Compound & Space group & Case & Method & Result \\
\hline
ZnPtTeO6 & P4_2nm & - & DFT (r2SCAN) & ab-plane effective electron mass 0.43 mₑ; electron effective mass along the c axis 0.73 mₑ \\
Sc4NiB14 & P4/mnc & - & DFT (r2SCAN) & modulus of the nickel nuclear quadrupole coupling e²Qq/h 18.3 MHz; highest zero-field quadrupole resonance frequency of the Ni nuclei 9.17 MHz \\
In2Al4As3P3 & P3m1 & +1.5% biaxial strain in the (0001) plane & DFT (r2SCAN) & hole eff. mass (directional harmonic avg.) 0.292 mₑ; strain energy per atom 5.246 meV atom⁻¹; mean in-plane stress σ_∥ (positive = tensile) 2.363 GPa \\
CoNi6Rh2 & C2/m & - & DFT (r2SCAN) & C46 9.5 GPa \\
CaY6S8 & Fm-3m & - & DFT (r2SCAN) & electronic density of states at the Fermi level N(E_F) 0.27 per eV per atom \\
Zr2BiS & R3m & - & DFT (r2SCAN) & S 3p electron count per atom (filled states) 4.4; band center ε_3p − E_F of occupied S states -6.46 eV \\
SrCuPF & P4/nmm & on the lattice of SrCuAsF & DFT-PBEsol & lowest zone-center optical phonon frequency (negative if imaginary) 73.95 cm^-1 \\
Y4As2PTe & P2/m & - & r2SCAN+rVV10 & Fermi-level DOS projected onto Y 4d orbitals (per eV per Y atom) 0.34; Fermi-level DOS projected onto As 4s orbitals (per eV per As atom) 0.002; Fermi-level DOS projected onto As 4p orbitals (per eV per As atom) 0.062; Fermi-level DOS projected onto P 3p orbitals (per eV per P atom) 0.061; Fermi-level DOS projected onto Te 5s orbitals (per eV per Te atom) 0.002; Fermi-level DOS projected onto Te 5p orbitals (per eV per Te atom) 0.059 \\